* rhombohedral ordered Sr0.5Ca0.5F (space group R-3m, no. 166), O substituting for F, 12.5% O-doped: HSE06 hybrid DFT (remark: doubtful: the average over energy may be far from the value at the Fermi level itself, and can even change the other way) density of states N(E) averaged over approximately EF ± 0.4 eV 0.218 states/eV per atom
* gamma-glycine (C2H5NO2), at 4 GPa: HSE06+D3 electron effective mass 2.05 mₑ
* tetragonal Y2VO4(AsO4) (space group I-4m2, no. 119): r2SCAN meta-GGA refractive index n⊥ for polarisation normal to c 1.854, refractive index for polarisation parallel to the c-axis 2.014
* Cd2OTe (space group P3m1), at 1 GPa: BLYP density of states N(E) averaged over approximately EF ± 0.2 eV 0.264 states/eV per atom, mean magnitude of the group velocity on the Fermi surface 3.479 10⁵ m/s
* beta1-Ni3Si: PBEsol+DMFT maximum PM-phase persistent d-shell moment 0.066 μB, instantaneous d-shell moment (maximum over sites) 1.002 μB, quasiparticle mass enhancement factor m*/mb 1.478
* orthorhombic CoNiPd4 (space group Cmmm, no. 65): r²SCAN + spin-orbit coupling total spin magnetisation (μ₀M_spin) 0.59 T
* HfC/InAlAs2(001) metal-semiconductor junction: r²SCAN with HSE06 band edges (remark: this method failed a lab check: a barrier's change between two contacts on one III–V crystal; this method failed a lab check: a barrier's change between two nitrides or other such compounds on Si or Ge) Schottky barrier height for electrons 0.39 eV, Schottky barrier height for holes 0.97 eV
* monoclinic Cu2Zn2O3 (space group C2, no. 5): r2SCAN meta-GGA density ρ 6.08 g/cc, E_compound − E_competing phases 46 meV atom⁻¹, cohesive energy 3.86 eV/atom, electronic density of states at the Fermi level N(EF) 0.02 per eV per atom
* Rh2Al9 (space group P21/c), at 600 K: r2SCAN meta-GGA (remark: metallic, and in good metals electrons carry most of the heat; the lattice part leaves out scattering by electrons, so may be too high) κL 1.4 W/m-K, monoisotopic lattice thermal conductivity 1.4 W/m-K, lattice thermal conductivity at a crystallite size of 100 nm 1.2 W/m-K, thermal diffusivity α (lattice only) 0.54 mm²/s, isochoric heat capacity per unit volume 2.52 MJ/(m³ K), heat-capacity-weighted anharmonic phonon linewidth as a percentage of frequency 7.5
* SrGeO3(100) [C2/c] with a ZnS(110) [F-43m] overlayer: r²SCAN+rVV10 with HSE06 band edges valence band offset ΔEv (positive if lower in SrGeO3) 1.35 eV, conduction band offset ΔEc (positive if lower in SrGeO3) -0.511 eV
* zircon-type HfSiO4, vacancy–vacancy complex (Vac(O)–Vac(Si)): r2SCAN meta-GGA (remark: the host may rearrange around v_O–v_Si(+1); v_O–v_Si can rearrange into a lower defect; v_Si can rearrange into a lower defect) pairing energy for Vac(O)^•• + Vac(Si)′ -> (Vac(O)-Vac(Si))^• (energy released on pairing) 4.37 eV
* LiCa2NpSe4 (space group P2/m): r²SCAN+rVV10 shortest Li–Se bond length 2.86 Å, shortest Np–Se bond length 2.90 Å, shortest Ca–Se bond length 2.92 Å
* monoclinic Y3Ni3Si (space group C2/m, no. 12): r2SCAN meta-GGA CIE L* 79, CIE a* 0.00, b* 4, chroma in the CIE L*a*b* colour space 4
* monoclinic Rb2Pb2TeO6 (space group C2/m, no. 12): r2SCAN meta-GGA electron DOS mass mde 0.81 mₑ, Nc at 300 K 1.8e+19 cm⁻³, energy separation between the two lowest conduction bands 1.59 eV, effective hole mass 1.2 mₑ, density of states effective mass of holes 2.9 mₑ, effective valence band density of states (300 K) 1.2e+20 cm⁻³
* (001)-oriented triclinic PbLa7GaAl7O24 surface (space group P1, no. 1): r2SCAN meta-GGA (remark: may be polar) surface energy γ 1.63 J m-2
* tetragonal Rh3Sn (space group I4/mmm, no. 139): r2SCAN meta-GGA elastic stiffness constant C11 306 GPa, elastic stiffness constant C12 171 GPa, elastic stiffness constant C13 183 GPa, elastic stiffness constant C33 314 GPa, elastic stiffness constant C44 112 GPa, elastic stiffness constant C66 89.6 GPa
* tetragonal Ta4CrRu3 (space group P4/mmm, no. 123): r2SCAN meta-GGA Cr-site Vzz 2.83 ×10²¹ V/m², Cr quadrupolar asymmetry parameter ηQ 0.00, unsigned quadrupole coupling constant (QCC) of Cr 10.3 MHz, highest Cr NQR frequency 5.13 MHz
* rhombohedral Li3Tl3MnCl8 (space group R-3m, no. 166): r²SCAN+U+rVV10 Mn-site μ_spin magnitude (incl. SOC) 4.51 μB
* orthorhombic Gd3Ru (space group Pnma, no. 62): r2SCAN meta-GGA plasma energy 2.21 eV, RMS Fermi velocity 2.53 ×10⁵ m/s, ρλ 27.1 ×10⁻¹⁶ Ω m², plasma frequency along the direction where it is lowest 2.00 eV, highest plasma frequency ωp in any direction 2.53 eV, product of bulk resistivity and mean free path (ρ0λ) along the optimal axis 21.9 ×10⁻¹⁶ Ω m²
* tetragonal ordered Mg0.75Zn0.25Al3 (space group P4/mmm, no. 123): r2SCAN meta-GGA dip position in the reflection spectrum 720 nm, reflectance at the dip 77 %
* Rh2UO6 (space group P42/mnm), electrons: r²SCAN + spin-orbit coupling (remark: The undoped crystal's own electrons and holes change the coefficient by 10 μV/K or more up to 10¹⁸ per cm³ at 300 K, up to 10²⁰ at 600 K and up to 10²¹ at 900 K, and the second set's often at heavier doping and lower temperature too. Those values, of which some even have their sign reversed, hang on the gap, and on giving electrons and holes the same relaxation time. r2SCAN usually makes a gap too narrow. HSE06 gives these bands a gap of 1.96 eV; The electrons are so heavy that they may hop rather than move in bands, which the calculation assumes) Seebeck coefficient at 600 K and a carrier concentration of 1e+18 cm⁻³ 452 uV/K, Seebeck coefficient at 600 K and a carrier concentration of 1e+19 cm⁻³ 426 uV/K, Seebeck coefficient at 600 K and a carrier concentration of 1e+20 cm⁻³ -115 uV/K, Seebeck coefficient at 600 K and a carrier concentration of 1e+21 cm⁻³ -225 uV/K
* (001)-oriented tetragonal MgBi2O6 surface (space group P42/mnm, no. 136), 4.9 Å thin film: PET-OMat-S (machine-learned potential) surface energy γ 1.55 J m-2
* (001)-oriented monoclinic KBe2B3O7 surface (space group C2/c, no. 15), O-terminated, with Be beneath, from the bulk band edges: HSE06 hybrid DFT E_vac − E_CBM 0.61 eV
* chalcopyrite AgGaS2 (space group I-42d, no. 122): AMSET without the carriers' screening of phonons (r²SCAN's bands fitted to HSE06's, with spin-orbit coupling) ratio of POP to total scattering rate for holes in the pristine crystal at T = 600 K 90 %, AMSET peak σS² along the most favorable axis divided by σS² along the least favorable axis at equal p-type doping and 600 K 1.6, AMSET best-axis power factor S²σ at optimal hole doping at 600 K 11.7 μW/(cm K²), AMSET electrical conductivity at 600 K for a hole concentration of 10¹⁹ cm⁻³ 8 S/cm, μp from AMSET at 600 K and 10¹⁹ holes/cm³ 5 cm² V⁻¹ s⁻¹